Simulation summary

Compound, Space group, System, Theory, Remark, Result
TiMn, Pm-3m, -, r²SCAN, -, B0 85 GPa
NaYbCu2F8, I422, -, r2SCAN+U, -, absolute value of eQV_zz/h at the copper nucleus 92.3 MHz; maximum copper nuclear quadrupole resonance (NQR) frequency 46.2 MHz; EFG Vzz (F) 8.12 ×10²¹ V/m²; η of the EFG at F 0.37
CrFe2Pd6, Fmmm, -, r2SCAN with spin–orbit coupling, -, magnetic hardness parameter √(K/(μ₀M_s²)) 1.01; theoretical (BH)_max 32 kJ/m³; magnetic polarization J (spin only) 0.40 T
HfZr3NbN5, I4mm, -, vdW-DF2, doubtful, electronic DOS in a window of about ±0.4 eV centered on the Fermi energy 0.364 states/eV per atom
Sr2Pd3PtZn4, P-4m2, -, r²SCAN, -, real part of the dielectric constant at a wavelength of 633 nm -13; imaginary dielectric function ε2(633 nm) 15
Ti2NiPdCu2Al2, P-4m2, -, r²SCAN, -, product of resistivity and electron mean free path along the least favourable axis 18.4 ×10⁻¹⁶ Ω m²
InCrFBr2, P4/mmm, -, GGA-PBEsol, -, electronic DOS in a window of about ±0.4 eV centered on the Fermi energy 0.171 states/eV per atom; spin polarization near EF 97.94 %; highest spin moment of any atom 3.191 μB
orthorhombic LaFeO3, Pnma, -, HSE, -, computed band-gap energy 3.64 eV
Bi25GaO39, P1, "V_{O} defect, Wyckoff position 1a (0.97, 0.59, 0.1)", DD-RSH-CAM, further charges may be stable, charge-state transition level (2+/0) referenced to the VBM 3.33 eV; charge-state transition level (2+/0) under the CBM 0.71 eV
Hf3Ni5, Cmcm, -, r²SCAN, -, atomic volume 14.4 Å³ per atom
CaAu10Cu2, P-1, "neutral V_{Cu} defect, 26-atom supercell, elemental reference states", HSE, doubtful: it includes the strain energy of another functional's geometry, defect formation enthalpy ΔHf 0.87 eV
BiCrSbO6, P4_2nm, -, r2SCAN+U, -, E(VB) − E(VB−1) in the spin channel of the valence-band maximum 0.00 eV
TlUH2Cl8, P-1, -, r2SCAN+rVV10, -, energy above the hull (EAH) 13 meV per atom; cohesive energy 3.38 eV/atom; density ρ 3.64 g/cm^3; energy of formation including the spin-orbit interaction -1.417 eV/atom
Zr2Au4Cd3, P-3m1, -, GGA-PBEsol, -, electronic DOS in a window of about ±0.2 eV centered on the Fermi energy 0.432 states/eV per atom; G_VRH 32.69 GPa; aggregate Young's modulus Y (VRH) 90.42 GPa; C11 208.3 GPa; C12 108.3 GPa; C13 83.56 GPa
C15 ZrCo2, -, -, BLYP, -, computed band-gap energy 0.00 eV
Co3RuS8, R-3, -, HSE, -, computed band-gap energy 0.00 eV
Ca2TiO4, Pnma, O_{i} defect, r2SCAN with HSE06 band edges, -, emission FWHM at 300 K for hole capture in charge state -2 0.66 eV
AgScCl4, C2/m, -, r2SCAN+rVV10, -, Ag 4d orbital occupancy per atom 9.9; Ag 4d-band center vs. VBM (occupied states) -1.95 eV; Sc 3d orbital occupancy per atom 1.5; Cl 3p orbital occupancy per atom 5.5; Cl 3p-band center vs. VBM (occupied states) -3.26 eV
AgInS2, Pna2_1, (110) slab, r2SCAN+rVV10, -, surface formation energy 0.56 J m-2
scheelite-type BaWO4, I4_1/a, "(001) slab, 9.4 Å thick film", LDA, -, CBM depth below vacuum 2.81 eV
La2O2Se, P6_3/mmc, 600 K, r²SCAN, -, wavenumber below which vibrational modes carry 50% of the heat current 70 cm-1; wavenumber below which vibrational modes carry 90% of the heat current 124 cm-1
Ca2Co2SiC, Immm, -, r²SCAN, -, EFG Vzz (Ca) 2.65 ×10²¹ V/m²; η of the EFG at Ca 0.91; absolute value of eQV_zz/h at the calcium nucleus 2.62 MHz; maximum calcium nuclear quadrupole resonance (NQR) frequency 0.511 MHz; EFG Vzz (Co) -5.45 ×10²¹ V/m²; η of the EFG at Co 0.62
ScHfZn6, Amm2, -, r²SCAN, -, ε2 at 0.5 eV excluding the intraband (Drude) term 68; ε2 at 0.75 eV excluding the intraband (Drude) term 46; ε2 at 1 eV excluding the intraband (Drude) term 30; ε2 at 1.25 eV excluding the intraband (Drude) term 29; ε2 at 1.5 eV excluding the intraband (Drude) term 24; ε2 at 2 eV excluding the intraband (Drude) term 17
Th2Pd6B, Fm-3m, (331) slab, r²SCAN, -, surface formation energy 1.22 J m-2